r²SCAN gives Mn₂Rh₄Ir₃ (space group C2/m) a states at Fermi level with spin-orbit coupling of 0.93 per eV per atom and a cohesive energy with spin-orbit coupling of 5.40 eV/atom.
r²SCAN gives La₆In₅Sn (space group Immm) a states at Fermi level with spin-orbit coupling of 0.39 per eV per atom.
r²SCAN gives Y₃Pd₄Sn₄ (space group Immm) a states at Fermi level with spin-orbit coupling of 0.62 per eV per atom.
r²SCAN predicts that LaHfPt₂Al (space group I4̄m2) has a states at Fermi level with spin-orbit coupling of 0.81 per eV per atom and a cohesive energy with spin-orbit coupling of 5.87 eV/atom.
r²SCAN predicts that Sc₅Sb (space group Cmmm) has a states at Fermi level with spin-orbit coupling of 0.94 per eV per atom.
r²SCAN predicts that TaCoNi2 (space group P4/mmm) has a states at Fermi level with spin-orbit coupling of 0.15 per eV per atom and a cohesive energy with spin-orbit coupling of 5.56 eV/atom.
r2SCAN+rVV10 gives Sr₂CuZn₂Sb₃ (space group P6₃/mmc) a states at Fermi level with spin-orbit coupling of 0.018 per eV per atom.
r²SCAN predicts that Zr₂IrPd (space group Amm2) has a states at Fermi level with spin-orbit coupling of 0.79 per eV per atom.
r2SCAN+rVV10 gives LaPdSb₂ (space group P4/nmm) a states at Fermi level with spin-orbit coupling of 0.68 per eV per atom.
r²SCAN predicts that Li₃Ce₂PaS₆ (space group C2/m) has a states at Fermi level with spin-orbit coupling of 0.54 per eV per atom.
r²SCAN predicts that Ce₂PaUN₄ (space group P2/m) has a states at Fermi level with spin-orbit coupling of 0.59 per eV per atom.
r²SCAN gives W₃Mn₈Al (space group P3m1) a states at Fermi level with spin-orbit coupling of 0.76 per eV per atom and a cohesive energy with spin-orbit coupling of 4.28 eV/atom.
r2SCAN+rVV10 predicts that LaYAu2Bi4 (space group P4mm) has a states at Fermi level with spin-orbit coupling of 0.34 per eV per atom.
r²SCAN predicts that MgIr4Zn2Sn (space group P4/mmm) has a states at Fermi level with spin-orbit coupling of 0.26 per eV per atom.
r²SCAN predicts that LiPaNi₄ (space group F4̄3m) has a states at Fermi level with spin-orbit coupling of 0.28 per eV per atom.
r²SCAN gives ordered Mg₀.₅Zn₂.₅Pt (space group Immm) a states at Fermi level with spin-orbit coupling of 0.29 per eV per atom and a cohesive energy with spin-orbit coupling of 2.80 eV/atom.
r²SCAN predicts that UNp₅S₆ (space group C2/m) has a states at Fermi level with spin-orbit coupling of 0.55 per eV per atom.
r²SCAN predicts that La₅RuSn₂ (space group Pbam) has a states at Fermi level with spin-orbit coupling of 0.87 per eV per atom.
r²SCAN gives Rh₂VSn (space group I4/mmm) a states at Fermi level with spin-orbit coupling of 0.38 per eV per atom.
r²SCAN gives Pa₂H₂SeS (space group P3̄m1) a states at Fermi level with spin-orbit coupling of 0.84 per eV per atom.
r²SCAN gives Sc6As2TeSe3 (space group C2/m) a states at Fermi level with spin-orbit coupling of 0.42 per eV per atom.
r²SCAN gives Hf₃V₄Fe₂ (space group P1̄) a states at Fermi level with spin-orbit coupling of 0.69 per eV per atom and a cohesive energy with spin-orbit coupling of 5.22 eV/atom.
r²SCAN gives Zn₂In₂Sn (space group P4/mbm) a states at Fermi level with spin-orbit coupling of 0.42 per eV per atom.
r2SCAN+U predicts that FePtO₄ (space group Cmmm) has a states at Fermi level with spin-orbit coupling of 0.43 per eV per atom.
r²SCAN predicts that La2Ir3PtSi4 (space group P-4m2) has a states at Fermi level with spin-orbit coupling of 0.49 per eV per atom and a cohesive energy with spin-orbit coupling of 6.15 eV/atom.
r²SCAN predicts that MgIr2O6 (space group P321) has a states at Fermi level with spin-orbit coupling of 0.53 per eV per atom and a cohesive energy with spin-orbit coupling of 4.79 eV/atom.
r²SCAN predicts that MgZrNiPt (space group F4̄3m) has a states at Fermi level with spin-orbit coupling of 0.44 per eV per atom and a cohesive energy with spin-orbit coupling of 4.94 eV/atom.
r2SCAN+rVV10 predicts that KPu₃Br₈ (space group Pm3̄m) has a states at Fermi level with spin-orbit coupling of 1.12 per eV per atom.
r²SCAN gives Ta4Mo3Ir (space group Pmmm) a states at Fermi level with spin-orbit coupling of 0.57 per eV per atom.
r²SCAN gives Hf2Ti2Nb3 (space group R-3m) a states at Fermi level with spin-orbit coupling of 1.27 per eV per atom and a cohesive energy with spin-orbit coupling of 5.70 eV/atom.
r2SCAN+rVV10 gives Sb₃O₂S₂ (space group C2/m) a states at Fermi level with spin-orbit coupling of 0.26 per eV per atom.
r2SCAN+rVV10 predicts that La₂PtSe (space group P6₃/mmc) has a states at Fermi level with spin-orbit coupling of 0.27 per eV per atom.